Computed values

compound & space group & theory & result \\
\hline
RbI₂Cl & No. 160 & r2SCAN+rVV10 & volume of the unit cell (hexagonal axes, Z = 3) 461.4 Å³ \\
calcium wolframate & No. 13 & r²SCAN & volume of the unit cell 152.5 Å³; number of formula units Z 2; volume per atom 12.71 Å³ \\
Sb₆S₂Se₂Te₅ & No. 12 & rVV10 & volume of the unit cell (30 atoms) 939.6 Å³ \\
TaGe & No. 216 & PBEsol & volume of the unit cell 194.0 Å³; number of formula units Z 4 \\
NaLi2S3 & Amm2 & LDA & volume of the unit cell (Z = 4) 424.9 Å³ \\
K₂ZnSe₂ & No. 72 & r2SCAN+rVV10 & volume of the unit cell (20 atoms) 574.2 Å³ \\
Cs₁₀Bi₈Cu₄S₁₉ & No. 160 & r2SCANh & volume of the unit cell (hexagonal axes, Z = 3) 3881 Å³; volume per atom 31.55 Å³ \\
Rb₃WF₆ & No. 128 & r2SCAN+U & volume of the unit cell (Z = 2) 392.8 Å³; volume per atom 19.64 Å³ \\
URh₂B₂C & No. 139 & r²SCAN & volume of the unit cell 147.8 Å³; number of atoms in the cell 12 \\
GeSSe & No. 164 & rVV10 & volume of the unit cell (Z = 2) 132.9 Å³; volume per atom 22.14 Å³ \\
YIrBi & No. 216 & r2SCAN+rVV10 & volume of the unit cell (Z = 4) 291.7 Å³ \\
ZrSi₂Ge₃ & No. 119 & SevenNet-l3i5 (machine-learned potential) & volume of the unit cell (12 atoms) 281.8 Å³ \\